Calculated properties

crystal	space group	theory	result
titanium	P6/mmm	DFT-LDA	unit-cell volume 47.48 Å³; number of atoms in the cell 3
MoFe3Ni12	P4/mmm	r2SCAN meta-GGA	unit-cell volume 176.8 Å³; number of atoms in the cell 16
Co3Pt2Cu	C2/m	GGA-PBEsol	unit-cell volume (Z = 2) 148.0 Å³; volume per atom 12.33 Å³
KZnInCl6	C2	HSE06 hybrid DFT	unit-cell volume (18 atoms) 513.9 Å³
MoW3	P4/mmm	GGA-PBEsol	unit-cell volume (4 atoms) 62.40 Å³
ZrGeO3	C2/c	r2SCAN meta-GGA	unit-cell volume (Z = 8) 568.4 Å³
TiAuZn2	P4/mmm	r2SCAN meta-GGA	unit-cell volume (4 atoms) 62.27 Å³; volume per atom 15.57 Å³
Na2PtTe2	Cmc21	r²SCAN+rVV10	unit-cell volume 535.0 Å³; number of formula units Z 4